DFT results

monoclinic Ag4Al7 (C2/m, monoclinic) was studied in r²SCAN, where its unit cell volume (22 atoms) equals 359.2 Å³ and its volume per atom equals 16.33 Å³.
Within r²SCAN+U, Sr2CoGe2O7 (P-421m) is found to have a unit cell volume (24 atoms) of 356.6 Å³.